1. CrRhO3(01-12) surface (R-3): RPBE adsorption energy of whole CO2 in RPBE -0.11 eV
2. LaCo4B4(130) surface (P4_2/n), B termination above CoB: r²SCAN outer atoms move out from slab middle (B) -0.34 Å
3. Nb3As (P4_2/n): r²SCAN elastic constant (C16) -3.2 GPa
4. Th2Pd (I4/mcm): r²SCAN bulk modulus 86 GPa
5. TlBa2TaO6 (I4/m): r²SCAN field gradient Vzz (Tl) 1.39 ×10²¹ V/m², field gradient's asymmetry (Tl) 0.00, field gradient Vzz (Ba) -4.15 ×10²¹ V/m², field gradient's asymmetry (Ba) 0.00, quadrupole coupling size (Ba) 23.7 MHz, highest NQR line (Ba) 11.9 MHz
6. ZrFePd6 (P4/mmm): r²SCAN site moments (Fe) 3.67 μB
7. Ag2HgSiSe2S2 (C2): r2SCAN+SOC (remark: The undoped crystal's own electrons and holes change the coefficient by 10 μV/K or more up to 10¹⁸ per cm³ at 600 K and up to 10¹⁹ at 900 K, and the second set's often at heavier doping and lower temperature too. Those values, of which some even have their sign reversed, hang on the gap, and on giving electrons and holes the same relaxation time. r2SCAN usually makes a gap too narrow. HSE06 gives these bands a gap of 1.25 eV) undoped Seebeck coefficient (best conducting, 600 K) -319 μV/K, undoped Seebeck coefficient (best conducting, 900 K) -237 μV/K, undoped Seebeck coefficient (second, 600 K) -341 μV/K, undoped Seebeck coefficient (second, 900 K) -248 μV/K, undoped Seebeck coefficient (third, 600 K) -499 μV/K, undoped Seebeck coefficient (third, 900 K) -324 μV/K
8. M-TbTaO4, Tb interstitial, in the growth that favours it most: r2SCAN with HSE06 band edges (remark: further charges may be stable) formation energy with Fermi level at valence band top (charge +3) -6.02 eV, formation energy with Fermi level at valence band top (charge +2) -2.31 eV, formation energy with Fermi level at valence band top (charge +1) 1.76 eV, formation energy with Fermi level at valence band top (charge 0) 6.49 eV
9. Mg2Ga2Se3S2 (P-3m1): r2SCAN+rVV10 bulk modulus 42 GPa
10. La4IrTeSe2 (P2/m): r2SCAN+rVV10 mean interband ε2 from 800 to 2500 nm 11
11. melt-quenched amorphous Ge32Ga10Se37.7Te20.3: HSE (remark: a learned potential made the glass) computed gap without tail states 1.645 eV
12. ZnAl2Te4 (I-4), Te-site vacancy, in the growth that favours it most: r2SCAN+rVV10 with HSE06 band edges (remark: further charges may be stable) formation energy with Fermi level in mid gap 1.95 eV
13. spinel CdCr2S4 (Fd-3m): rVV10 computed band gap 0.5 eV; vs observed: optical gap = 1.6 eV (spinel, 298 K)
14. TbEr(PO4)2 (I-4m2): r²SCAN (remark: 4f levels left out) energy above hull 2 meV/atom, density 6.03 g/cm³
15. Pt4Cu3 (I4/mmm): GGA-PBEsol lowest optical phonon at the zone centre (negative if imaginary) 54.12 cm⁻¹
16. BiAsSe(001) surface (Pnma), Se termination above Bi and As: r2SCAN+rVV10 outer atoms move out from slab middle (Se) 0.03 Å